Crystal	Theory	Acceptor binding energy [eV]
10^15 cm⁻³ Mg-doped GaN from growth at 1100 °C and anion share 1	VASP (PBEsol)	0.218
sodium-doped ZnSe with a dopant concentration of 10^20.7 cm⁻³, annealed at 500 °C after growth at 1000 °C, an anion share of 1 and a hydrogen partial pressure of 10^−1 bar	HSE (33% exact exchange) with PBEsol spin-orbit shift	0.0820